formula & symmetry & theory & remark & result \\
\hline
SrLaFeO3 & R-3m & r²SCAN+U & - & largest atomic moment 2.92 μB; magnetisation 0.00 T; lead of parallel spins over the best other order -213 meV per magnetic atom \\
orthorhombic AlCo$_{4}$Mn & Cmmm & r²SCAN & - & largest atomic moment 3.34 μB; magnetisation 1.69 T; size of the spin polarisation at Fermi level 29 % \\
KMn4AsS3 & Amm2 & r²SCAN & - & largest atomic moment 3.89 μB; magnetisation 0.00 T; lead of parallel spins over the best other order -496 meV per magnetic atom \\
Th2Mn2I & Cmcm & r²SCAN & - & largest atomic moment 2.67 μB; magnetisation 0.00 T; size of the spin polarisation at Fermi level 0.0 %; lead of parallel spins over the best other order -154 meV per magnetic atom \\
tetragonal As$_{3}$Sb$_{2}$ThU$_{2}$ & P4/nmm & r²SCAN & the magnetic order is undecided & largest atomic moment 2.36 μB; magnetisation 0.04 T; size of the spin polarisation at Fermi level 26 %; lead of parallel spins over the best other order -2 meV per magnetic atom \\
KMnMoF6 & Pmmm & r²SCAN+U & - & largest atomic moment 4.23 μB; magnetisation 0.00 T; lead of parallel spins over the best other order -17 meV per magnetic atom \\
tetragonal MnO$_{6}$TiW & P4$_{2}$nm & r²SCAN+U & - & largest atomic moment 4.12 μB; magnetisation 0.00 T; lead of parallel spins over the best other order -2 meV per magnetic atom \\
tetragonal Cu$_{2}$MgZr$_{5}$ & P4/mmm & r²SCAN & - & largest atomic moment 0.31 μB; magnetisation 0.07 T; size of the spin polarisation at Fermi level 1 %; lead of parallel spins over the best other order 10 meV per magnetic atom \\